Simulation summary

Calculations on B₄LaLuRh₅ (No. 42) with PBEsol yield a unit-cell volume of 593.4 Å³, a number of atoms in the cell of 44 and a volume per atom of 13.49 Å³.

Calculations on Co₄Ge₅Nb (No. 123) with PET-OMat-S (machine-learned potential) yield a volume of the conventional unit cell (10 atoms) of 133.6 Å³.

With LDA, we obtain for C₄NbTa₃ (No. 47) a volume of the conventional unit cell of 86.59 Å³ and a number of formula units Z of 1.

With r2SCAN, we obtain for Ga₂PSb (No. 160) a cell volume V (hexagonal axes) of 293.0 Å³ and a number of atoms in the cell of 12.

With revPBE+D3, we obtain for chalcostibite CuSbS2 (Pnma) a unit cell volume (Z = 4) of 313.6 Å³.

With PBEsol, we obtain for HfO₆PbSc₂ (No. 146) a unit-cell volume (hexagonal axes, 30 atoms) of 385.1 Å³.

With r2SCAN, we obtain for Ni₂PbTi (No. 225) a unit cell volume of 234.1 Å³ and a number of formula units Z of 4.

Calculations on AgF₁₂Hg₆ (No. 148) with r2SCAN yield a cell volume (hexagonal axes, Z = 3) of 904.6 Å³.